Q: What does r²SCAN+rVV10 give for Mg₂CdZn₂Se₅ [Imm2, no. 44]?
A: The shear modulus is 20 GPa and the Young's modulus is 55 GPa.

Q: What does HSE give for Cr₃TeI₇ [P3m1, no. 156]?
A: The calculated band gap is 1.3 eV.

Task: estimate the r²SCAN result for Sr₂Ag₆P₅ [I4/mmm, no. 139].
Answer: resistivity times mean free path along worst axis 44.7 ×10⁻¹⁶ Ω m²

Task: estimate the r²SCAN+rVV10 result for GeAs [R3m].
Answer: reflectance (450 nm) 47 %, reflectance (550 nm) 41 %, reflectance (633 nm) 38 % and reflectance (650 nm) 38 %

Task: estimate the TM result for NaLiNb₂S₄ [P3̄m1, no. 164].
Answer: hole mass (harmonic mean over directions) 0.625 m_e

Task: estimate the DFT-LDA result for V₄NiGa [Cmmm, no. 65] (remark: doubtful: it includes the strain energy of another functional's geometry).
Answer: formation energy -0.2 eV per atom

Q: What does vdW-DF-C09 give for Ti₂SSeTe₂ [P3m1, no. 156] ((0001)-plane biaxial strain: -3.6%)?
A: The volume is 22 Å³ per atom.

Task: estimate the r²SCAN result for Heusler YAu₂In [Fm3̄m, no. 225] (remark: without LO-TO splitting).
Answer: highest zone-center phonon frequency 147 cm⁻¹